{"compound": "HfCuIr₂Co₂Al₂", "space_group": "P-4m2, No. 115", "method": "MACE-MPA-0 (machine-learned potential)", "G_VRH [GPa]": 77.04, "VRH Young's modulus [GPa]": 204.9, "C11 [GPa]": 320.6, "C12 [GPa]": 101.2, "C13 [GPa]": 177.7, "C33 [GPa]": 252.7}
{"compound": "ZrSe₂", "space_group": "P6₃mc, No. 186", "method": "rVV10", "G_VRH [GPa]": 18.36, "VRH Young's modulus [GPa]": 46.81, "C11 [GPa]": 105.3, "C12 [GPa]": 24.19, "C13 [GPa]": 11.90}
{"compound": "C₉Cl₅N", "space_group": "P-1, No. 2", "method": "SevenNet-0+D3(BJ) (machine-learned potential)", "G_VRH [GPa]": 4.97, "VRH Young's modulus [GPa]": 12.87, "ν_VRH": 0.294}
{"compound": "NiWF₆", "space_group": "R-3, No. 148", "method": "r²SCAN", "G_VRH [GPa]": 23.39, "VRH Young's modulus [GPa]": 57.86, "C11 [GPa]": 56.17, "C12 [GPa]": 9.08, "C13 [GPa]": 33.93}
{"compound": "SnGe₂SeTe₂", "space_group": "Immm, No. 71", "method": "PET-OMat-S (machine-learned potential)", "G_VRH [GPa]": 20.28, "VRH Young's modulus [GPa]": 52.91, "ν_VRH": 0.304, "polycrystalline longitudinal sound velocity [km s⁻¹]": 3.452, "speed of sound (shear waves, polycrystal) [km s⁻¹]": 1.831, "θ_D from the mean sound velocity [K]": 202.2}
{"compound": "In₄S₄TeSe", "space_group": "C2/m, No. 12", "method": "PET-MAD-S 1.6 (machine-learned potential)", "G_VRH [GPa]": 25.77, "VRH Young's modulus [GPa]": 65.52, "ν_VRH": 0.271, "polycrystalline longitudinal sound velocity [km s⁻¹]": 4.018, "speed of sound (shear waves, polycrystal) [km s⁻¹]": 2.251, "θ_D from the mean sound velocity [K]": 252.0}
{"compound": "Cs2InBiI6", "space_group": "R-3", "method": "MACE-MPA-0 (machine-learned potential)", "G_VRH [GPa]": 5.02, "VRH Young's modulus [GPa]": 13.13, "ν_VRH": 0.308, "polycrystalline longitudinal sound velocity [km s⁻¹]": 2.050, "speed of sound (shear waves, polycrystal) [km s⁻¹]": 1.079, "θ_D from the mean sound velocity [K]": 96.18}
{"compound": "Cd₂Zn₅S₄Se₃", "space_group": "R3m, No. 160", "method": "PET-MAD-S 1.6 (machine-learned potential)", "G_VRH [GPa]": 25.32, "VRH Young's modulus [GPa]": 66.97, "C11 [GPa]": 100.1, "C12 [GPa]": 42.74, "C13 [GPa]": 40.22, "C33 [GPa]": 121.3}